Cu5 Pt3 (P-6m2); DFT-r2SCAN; unit cell volume (8 atoms): 110.2 Å³; volume per atom: 13.78 Å³
Bi1 La1 Na2 Se4 (P2/m); r2SCAN+SOC; unit cell volume (8 atoms): 222.5 Å³